Calculated properties

monoclinic Gd2Mo3O12, gadolinium-155 Mössbauer spectra / r2SCAN meta-GGA / Gd isomer shift relative to the SmPd3 source 0.58 mm/s / Gd Mössbauer quadrupole coupling constant e²qQ -2.44 mm/s / EFG tensor eigenvalue Vzz for Gd -5.53 ×10²¹ V/m² / gadolinium electric field gradient (EFG) asymmetry parameter 0.34